Calculated properties

Crystal	Symmetry	Case	Theory	Remark	Result
cadmium(II) sulfide	R3m, no. 160	conduction-band electrons	HSE06+SOC	-	S (300 K, doping 1e+18 cm⁻³) -271 μV/K; S (300 K, doping 1e+19 cm⁻³) -105 μV/K; S (300 K, doping 1e+20 cm⁻³) -27 μV/K
hafnium triselenide	P21/m, no. 11	conduction-band electrons	HSE06+SOC	-	S (300 K, doping 1e+18 cm⁻³) -556 μV/K; S (300 K, doping 1e+19 cm⁻³) -359 μV/K; S (300 K, doping 1e+20 cm⁻³) -173 μV/K; S (300 K, doping 1e+21 cm⁻³) -43 μV/K
KGeON	Pca21, no. 29	p-type carriers	r2SCAN+SOC	-	S (300 K, doping 1e+18 cm⁻³) 663 μV/K; S (300 K, doping 1e+19 cm⁻³) 465 μV/K; S (300 K, doping 1e+20 cm⁻³) 272 μV/K; S (300 K, doping 1e+21 cm⁻³) 111 μV/K
SrAg2SiSe2S2	C2, no. 5	conduction-band electrons	HSE06+SOC	-	S (300 K, doping 1e+18 cm⁻³) -318 μV/K; S (300 K, doping 1e+19 cm⁻³) -140 μV/K; S (300 K, doping 1e+20 cm⁻³) -38 μV/K
Ba2GeAs2	P21/c	electrons	HSE06+SOC	-	S (300 K, doping 1e+18 cm⁻³) -552 μV/K; S (300 K, doping 1e+19 cm⁻³) -354 μV/K; S (300 K, doping 1e+20 cm⁻³) -164 μV/K; S (300 K, doping 1e+21 cm⁻³) -29 μV/K
C5H6BiCl4N	Cc, no. 9	conduction-band electrons	r2SCAN+SOC	-	S (300 K, doping 1e+18 cm⁻³) -600 μV/K; S (300 K, doping 1e+19 cm⁻³) -403 μV/K; S (300 K, doping 1e+20 cm⁻³) -215 μV/K; S (300 K, doping 1e+21 cm⁻³) -55 μV/K
Ta2NiRuSn2	I-42d, no. 122	p-type carriers	r2SCAN+SOC	The undoped crystal's own electrons and holes change the coefficient by 10 μV/K or more up to 10¹⁹ per cm³ at 600 K and up to 10²⁰ at 900 K, and the second set's often at heavier doping and lower temperature too. Those values, of which some even have their sign reversed, hang on the gap, and on giving electrons and holes the same relaxation time. HSE06 gives these bands a gap of 0.64 eV	S (300 K, doping 1e+18 cm⁻³) 426 μV/K; S (300 K, doping 1e+19 cm⁻³) 235 μV/K; S (300 K, doping 1e+20 cm⁻³) 89 μV/K; S (300 K, doping 1e+21 cm⁻³) 84 μV/K
Rb2SnI6	Fm-3m	electrons	r2SCAN+SOC	The undoped crystal's own electrons and holes change the coefficient by 10 μV/K or more up to 10¹⁸ per cm³ at 300 K, up to 10¹⁹ at 600 K and up to 10¹⁹ at 900 K, and the second set's often at heavier doping and lower temperature too. Those values hang on the gap, and on giving electrons and holes the same relaxation time. r2SCAN usually makes a gap too narrow. HSE06 gives these bands a gap of 0.56 eV	S (300 K, doping 1e+18 cm⁻³) -216 μV/K; S (300 K, doping 1e+19 cm⁻³) -140 μV/K; S (300 K, doping 1e+20 cm⁻³) -42 μV/K
beta-zinc pyrovanadate	-	p-type carriers	r2SCAN+SOC	-	S (300 K, doping 1e+18 cm⁻³) 660 μV/K; S (300 K, doping 1e+19 cm⁻³) 463 μV/K; S (300 K, doping 1e+20 cm⁻³) 271 μV/K; S (300 K, doping 1e+21 cm⁻³) 115 μV/K
AgCd2GaS4	Pmn21, no. 31	conduction-band electrons	HSE06+SOC	-	S (300 K, doping 1e+18 cm⁻³) -278 μV/K; S (300 K, doping 1e+19 cm⁻³) -110 μV/K; S (300 K, doping 1e+20 cm⁻³) -29 μV/K
Rb2H7P3O9	P-1	holes	HSE06+SOC	The holes are so heavy that they may hop rather than move in bands, which the calculation assumes	S (300 K, doping 1e+18 cm⁻³) 788 μV/K; S (300 K, doping 1e+19 cm⁻³) 590 μV/K; S (300 K, doping 1e+20 cm⁻³) 391 μV/K; S (300 K, doping 1e+21 cm⁻³) 188 μV/K
LaCuZnP2	P3m1, no. 156	conduction-band electrons	r2SCAN+SOC	The undoped crystal's own electrons and holes change the coefficient by 10 μV/K or more up to 10¹⁸ per cm³ at 300 K, up to 10¹⁹ at 600 K and up to 10²⁰ at 900 K, and the second set's often at heavier doping and lower temperature too. Those values hang on the gap, and on giving electrons and holes the same relaxation time. r2SCAN usually makes a gap too narrow. HSE06 gives these bands a gap of 0.48 eV	S (300 K, doping 1e+18 cm⁻³) -463 μV/K; S (300 K, doping 1e+19 cm⁻³) -296 μV/K; S (300 K, doping 1e+20 cm⁻³) -123 μV/K; S (300 K, doping 1e+21 cm⁻³) -34 μV/K